Computed values

According to r2SCAN, GdB3O6 (C2/c) (at 600 K) has a Λ_median of heat-carrying phonons of 1.5 nm, a median vg of heat-carrying phonons of 3.3 km/s and a median lifetime of the phonons responsible for heat conduction of 0.53 ps.

According to r2SCAN+rVV10, Ca2LaZn2Si2 (R-3m) has a 3p-projected electron count per Si site in the occupied bands of 3.9 and a Si 3p-band center vs. EF (occupied states) of -2.49 eV.

At the optPBE-vdW level, Cs2NaHgF6 (Fm-3m) (at 4 GPa) (remark: without LO-TO splitting) shows a highest Γ-point phonon frequency of 438 cm-1.

According to r2SCAN, open-framework silicon (Si24) (at 600 K) has a cutoff frequency for 50% of the phonon heat transport in 100 nm grains of 137 cm-1 and a cutoff frequency for 90% of the phonon heat transport in 100 nm grains of 270 cm-1.